Calculated properties

Within r2SCAN meta-GGA, the strontium magnesium palladium silicide Sr₂MgPd₄Si₃ (space group #115) is found to have an energy above hull of 33 meV/atom, a cohesive energy of 4.30 eV/atom, a states at Fermi level of 0.52 per eV per atom, an unenhanced Sommerfeld coefficient of 12.3 mJ/(mol K²) and a density of 6.15 g/cm³.
intermetallic Ta₅Rh (space group #12) was studied in r2SCAN meta-GGA, where its energy above hull equals 0.0 meV/atom, its cohesive energy equals 7.78 eV/atom, its states at Fermi level equals 0.55 per eV per atom, its unenhanced Sommerfeld coefficient equals 7.80 mJ/(mol K²), its density equals 16.22 g/cm³ and its formation energy with spin-orbit coupling equals -0.250 eV/atom.